First-principles data

Formula & Symmetry & Functional & Result \\
\hline
Ti$_{3}$FeB$_{7}$ & Cmcm & r2SCAN & average QTAIM charge of Ti 1.52 e; average QTAIM charge of Fe 0.34 e; average QTAIM charge of B -0.70 e \\
CaNpS$_{3}$ & Pnma & r2SCAN & average QTAIM charge of Ca 1.54 e; average QTAIM charge of Np 2.05 e; average QTAIM charge of S -1.20 e \\